Mo2Te3Se [P3m1] was studied in HSE06 + SOC, where its intrinsic S at 600 K equals -256 uV/K and its intrinsic S at 900 K equals -183 uV/K. ZrSe<sub>2</sub>Br<sub>2</sub> [C2/m] was studied in r²SCAN+rVV10, where its overall nucleus-to-nucleus thickness of the 2D sheet equals 4.27 Å, its bulk layer spacing d equals 6.52 Å and its closest atomic contact between neighboring layers equals 3.53 Å. Within v2-sregTM, the (110) face of MoRh<sub>2</sub>Al [P4/mmm] (7.9 Å film) is found to have a calculated E<sub>g</sub> of 0.00 eV. Au<sub>2</sub>Cu<sub>2</sub>Sn [P4/mbm] was studied in HSE06, where its N(E) within ~0.4 eV of E<sub>F</sub> equals 0.208 states/eV per atom.